Computed values

Bi3 Na4 Se8 V1 (No. 166) by r²SCAN+rVV10 -> magnitude of the V quadrupole coupling constant 1.40 MHz, highest V NQR frequency 0.283 MHz